Calculated properties

| compound | symmetry | method | bulk modulus [GPa] |
|---|---|---|---|
| TiCo3B2 | P6/mmm, No. 191 | DFT (r2SCAN) | 261 |